First-principles data

HSE06 run on LiTl7S8O24F8 [Cm, No. 8] finished: conventional cell volume = 1692 Å³, number of atoms in the cell = 96